Sr₂Al₆O₁₁ (Pnnm)
functional: r2SCAN
formation energy from the elements: -3.33 eV atom⁻¹

TiMnRhSi (F4̄3m)
functional: r2SCAN
net magnetization: 0.00 μB/atom

pyrite-type GeN₂, Cl substituting for Ge (ClGe), substitution level 1/8
functional: r2SCAN
total spin magnetic moment of the cell: 1 μ_B
maximum local spin moment: 0.365 μ_B

TeS2 (P-3m1)
functional: r²SCAN+D3(BJ)
calculated minimum vertical band gap: 0.557 eV

Y3ZnIn2 (P4/mmm)
functional: SG4
average volume per atom: 24.3 Å3/atom

CaZrGeO₅ (P1̄)
functional: r2SCAN
single-crystal elastic constant C45: 9.7 GPa
single-crystal elastic constant C46: 5.8 GPa
single-crystal elastic constant C56: 10.8 GPa

ZrRuFeGe (F4̄3m)
functional: HSE06
lowest ω_opt(Γ) (< 0 if imaginary): 190.6 cm-1

Sr₃GeS₄ (Pmn2₁)
functional: HSE06
calculated bandgap: 2.04 eV

SnGeS2 (Pmn21)
functional: r²SCAN+rVV10
S 3p electron count per atom (filled states): 4.5
VBM-referenced center of mass of the occupied S 3p partial DOS: -3.45 eV

Ag₂Nb(S₂)(P₂S₆) (Pnma)
functional: r²SCAN0
calculated bandgap: 3.62 eV

L12 TiAl₃ (Pm3̄m)
functional: PBEsol
D(E) averaged from about 0.2 eV below to about 0.2 eV above E_F: 0.592 states/eV per atom
average band velocity magnitude at E_F: 5.194 10⁵ m/s
G_H: 74.92 GPa
Young's modulus (Voigt–Reuss–Hill average): 183.8 GPa
energy relative to the I4/mmm phase: 26.89 meV per atom
ν_VRH: 0.227
expt.: TiAl3 (I4/mmm): Poisson's ratio 0.18; TiAl3 (tI8, I4/mmm): shear modulus 93 GPa (polycrystal, average of single-crystal constants); TiAl3 (I4/mmm): Young's modulus 215 GPa

non-crystalline 68.1In₂O₃-31.9MgO (mol%)
functional: r²SCAN+rVV10
remark: a learned potential made the glass
harmonic phonon specific heat at 100 K: 0.172 kJ/(kg K)
harmonic phonon specific heat at 150 K: 0.255 kJ/(kg K)
harmonic phonon specific heat at 200 K: 0.318 kJ/(kg K)
harmonic phonon specific heat at 250 K: 0.363 kJ/(kg K)
harmonic phonon specific heat at 300 K: 0.395 kJ/(kg K)
harmonic phonon specific heat at 400 K: 0.434 kJ/(kg K)